First-principles data

compound; space group; theory; V_MLIP (MLIP-relaxed geometry, not DFT-relaxed) [Å3/atom]; MLIP formation energy (MLIP-relaxed structure, no DFT relaxation) [eV atom⁻¹]; energy relative to competing phases from a machine-learning potential, on a geometry optimized with the potential but not with DFT [meV per atom]
Au3Sc3Ge2Si; Imm2, orthorhombic; a learned potential, on a structure that the potential relaxed and DFT didn't; 19.52; -0.690; 66